## tetragonal GaScCa2O (P4/mmm)
r2SCAN meta-GGA results
Sc NQCC (absolute value): 17.3 MHz
highest Sc NQR frequency: 3.70 MHz
EFG tensor eigenvalue Vzz for Ga: -3.11 ×10²¹ V/m²
asymmetry parameter η of the Ga EFG tensor: 0.00
Ga NQCC (absolute value): 12.9 MHz
highest Ga NQR frequency: 6.43 MHz

## monoclinic InAu2Sr2 (C2/c)
r2SCAN meta-GGA results
In NQCC (absolute value): 35.9 MHz
highest In NQR frequency: 5.56 MHz